orthorhombic Zn3CuTe4 [Pmn21, No. 31] / DFT-PBE / unit cell volume (Z = 2): 454.7 Å³
AlB2-type hafnium diboride / optB88-vdW / unit cell volume (Z = 1): 29.80 Å³ / volume per atom: 9.934 Å³
cubic Rb2CsAs [Fm-3m, No. 225] / DFT-PBEsol / volume of the conventional unit cell (Z = 4): 602.4 Å³
Mo6IrPt [Pm-3] / DFT-PBEsol / unit-cell volume (8 atoms): 120.9 Å³
triclinic WTa3SnBi3O16 [P-1, No. 2] / DFT-r2SCAN / unit cell volume (Z = 2): 664.8 Å³ / volume per atom: 13.85 Å³
orthorhombic MnPtIr2 [Pmmm, No. 47] / DFT-r2SCAN / unit cell volume (4 atoms): 57.13 Å³ / volume per atom: 14.28 Å³
tetragonal SnZn2S4 [P-42m, No. 111] / DFT-HSE06 / volume of the conventional unit cell (Z = 1): 157.8 Å³ / volume per atom: 22.54 Å³
tetragonal Al2InSb3 [I-4m2, No. 119] / TPSS / unit-cell volume (Z = 2): 380.8 Å³
monoclinic CoIr5 [Pm, No. 6] / PET-OMat-S (machine-learned potential) / conventional cell volume: 84.40 Å³ / number of formula units Z: 1
hexagonal Ge3Si [P63mc, No. 186] / revTPSS / unit cell volume: 178.3 Å³ / number of atoms in the cell: 8
tetragonal PdKRb2F6 [I4/m, No. 87] / DFT-r2SCAN / cell volume V (20 atoms): 358.2 Å³
hexagonal Cr3Sc2N6 [P63/mcm, No. 193] / DFT-r2SCAN / unit-cell volume (22 atoms): 210.5 Å³